First-principles data

Calculations on BiCaO₃ in P3, trigonal with r2SCAN yield a volume of the conventional unit cell (20 atoms) of 287.6 Å³.
Calculations on tetrarooseveltite (AsBiO₄) with r2SCAN yield a volume of the conventional unit cell of 303.8 Å³, a number of formula units Z of 4 and a volume per atom of 12.66 Å³.
Calculations on CSi5 in Cmc21 with GFN1-xTB (tight binding) yield a volume of the conventional unit cell of 465.0 Å³, a number of formula units Z of 4 and a volume per atom of 19.38 Å³.
With PBEsol, we obtain for Li2TaVS6 in R3 a volume of the conventional unit cell (hexagonal axes) of 528.2 Å³, a number of formula units Z of 3 and a volume per atom of 17.61 Å³.
Calculations on BeGeV2O8 in P-4 with r2SCAN yield a volume of the conventional unit cell (12 atoms) of 204.1 Å³.
Calculations on Sc2Ni21B6 in Fm-3m with r2SCAN yield a volume of the conventional unit cell of 1146 Å³ and a number of atoms in the cell of 116.
Calculations on Pb3Ge2Si in P3m1 with r2SCAN yield a volume of the conventional unit cell of 187.6 Å³, a number of atoms in the cell of 6 and a volume per atom of 31.27 Å³.
Calculations on Na5LiS6 in Amm2 with PBEsol yield a volume of the conventional unit cell (Z = 2) of 506.2 Å³.
With HSE06, we obtain for O₈Ta₂TiV in Cmmm, orthorhombic a volume of the conventional unit cell of 269.5 Å³ and a number of atoms in the cell of 24.
Calculations on Ca2Rh3Bi in R-3m with r2SCAN yield a volume of the conventional unit cell (hexagonal axes) of 356.2 Å³, a number of formula units Z of 3 and a volume per atom of 19.79 Å³.
With vdW-DF2, we obtain for AlO in Imm2, orthorhombic a volume of the conventional unit cell (8 atoms) of 122.2 Å³.
With HSE06, we obtain for ScGaF6 in R-3 a volume of the conventional unit cell (hexagonal axes, 24 atoms) of 351.9 Å³.